Q: What does r²SCAN give for a NiAu4Cu5(110) slab (P4/mmm) (t_film = 6.2 Å)?
A: The mean distance to the nearest neighbour is 2.572 Å, the distance between the film's outermost nuclei is 4.136 Å and the shortest distance between two atoms is 2.358 Å.